hcp hafnium
functional: SCAN
unit cell volume: 43.37 Å³
number of atoms in the cell: 2

HfZrCSi (Pmn2_1)
functional: DFT (PBEsol)
unit cell volume: 124.1 Å³
number of formula units Z: 2

Li2FeCrO4 (Pmm2)
functional: r2SCAN+U
unit cell volume (Z = 1): 71.28 Å³

LiAlF4 (lithium tetrafluoroaluminate) (Pnc2)
functional: r2SCAN meta-GGA
unit cell volume: 114.5 Å³
number of formula units Z: 2

La3RuIn (P6_3/mmc)
functional: DFT (PBEsol)
unit cell volume: 286.0 Å³
number of atoms in the cell: 10
volume per atom: 28.60 Å³

RuGa2 (Fddd)
functional: DFT (PBEsol)
unit cell volume (24 atoms): 332.7 Å³
volume per atom: 13.86 Å³

Na4FeF7 (F-43m)
functional: PBE+U
unit cell volume (Z = 4): 832.8 Å³

Na2SnCl4I2 (I4/mmm)
functional: PBEsol+D3(BJ)
unit cell volume (Z = 2): 508.7 Å³
volume per atom: 28.26 Å³

Pd3P2S8 (palladium thiophosphate) (P-3m1)
functional: rVV10
unit cell volume (13 atoms): 305.9 Å³

La3Ni7B2 (R-3m)
functional: r2SCAN meta-GGA
unit cell volume (hexagonal axes): 509.0 Å³
number of formula units Z: 3

ordered WS1.5Se0.5 (P-3m1)
functional: GFN1-xTB (tight binding)
unit cell volume (12 atoms): 209.9 Å³

Cd4Fe2Se3Te3 (Pm)
functional: DFT (PBE)
unit cell volume: 364.3 Å³
number of formula units Z: 1